Simulation summary

CsU$_2$O$_6$ [No. 74]
functional: r²SCAN+U
density: 6.64 g/cm³
energy above competing phases: -18 meV/atom
expt.: CsU2O6 (α, rhombohedral): density = 7.16 g/cm³ (directly measured density)

CuMnO$_3$ [No. 2]
functional: r²SCAN+rVV10
density: 5.81 g/cm³
cohesive energy: 4.79 eV/atom

Mg$_5$Ir$_2$O$_5$(BO$_3$)$_2$ [No. 12]
functional: r²SCAN
density: 5.97 g/cm³
energy above competing phases: 215 meV/atom
cohesive energy: 5.50 eV/atom

YRhIn [No. 189]
functional: r²SCAN
density: 8.04 g/cm³
cohesive energy: 4.82 eV/atom
states at Fermi level: 0.59 per eV per atom

CsFeCu$_3$As$_2$ [No. 62]
functional: r²SCAN+rVV10
density: 6.53 g/cm³
energy above competing phases: 38 meV/atom
cohesive energy: 3.67 eV/atom
states at Fermi level: 0.28 per eV per atom

NaCaVO4 [Cmcm]
functional: r²SCAN
density: 3.05 g/cm³
cohesive energy: 5.59 eV/atom

ordered Ba$_{0.5}$Ca$_{0.5}$CO$_3$ [No. 155]
functional: r²SCAN
density: 3.49 g/cm³
energy above competing phases: 22 meV/atom
cohesive energy: 6.06 eV/atom
expt.: Ba0.5Ca0.5CO3 (alstonite): density = 3.71 g/cm³

ordered Ba$_{0.5}$Sr$_{0.5}$IrSn [No. 129]
functional: r²SCAN
density: 8.57 g/cm³
cohesive energy: 4.62 eV/atom
states at Fermi level: 0.57 per eV per atom